DFT results

With r²SCAN, we obtain for VPt2Al3 (P21/m) a total magnetic moment of 0.00 μB per formula unit.